Crystal; Theory; Work of separation [J/m²]; Work of adhesion (at most twice the metal's surface energy) [J/m²]; Contact angle [degrees]; Spacing [Å]
copper (001)–TaN-terminated ε-Fe2N-type ditantalum nitride (11−21) interface; r2SCAN+rVV10; 3.34; 3.34; 49.2; 2.09